When luzonite-type In0.75Ga0.25As (space group #215) is calculated with r2SCAN+rVV10, the η of the EFG at As is 0.00, the As quadrupolar coupling magnitude is 20.5 MHz and the highest nuclear quadrupole resonance frequency of arsenic is 10.3 MHz. We ran r2SCAN on Pt2TaGa (space group P4/mmm) and found that its η of the EFG at Ta is 0.00, its principal EFG component V_zz at the Ga site is -2.66 ×10²¹ V/m² and its η of the EFG at Ga is 0.00. When MoRhPt (space group #107) is calculated with r2SCAN, the η of the EFG at Mo is 0.00, the principal EFG component V_zz at the Rh site is 3.58 ×10²¹ V/m² and the η of the EFG at Rh is 0.00. We ran r2SCAN on Ni3VS4 (space group #215) and found that its η of the EFG at S is 0.00, its S quadrupolar coupling magnitude is 9.27 MHz and its highest nuclear quadrupole resonance frequency of sulfur is 4.63 MHz. When Hf3CoIrCuAl3 (space group #174) is calculated with r2SCAN, the η of the EFG at Hf is 0.08, the principal EFG component V_zz at the Co site is 8.72 ×10²¹ V/m² and the η of the EFG at Co is 0.00. When Hf2MnCoIr2Al2 (space group #115) is calculated with r2SCAN, the η of the EFG at Hf is 0.84, the principal EFG component V_zz at the Mn site is 0.32 ×10²¹ V/m² and the η of the EFG at Mn is 0.00. We ran r2SCAN+U on CoAl2O4 spinel and found that its η of the EFG at O is 0.00, its O quadrupolar coupling magnitude is 0.525 MHz and its highest nuclear quadrupole resonance frequency of oxygen is 0.157 MHz. When ErIr3B2 (space group #191) is calculated with r2SCAN, the η of the EFG at B is 0.00.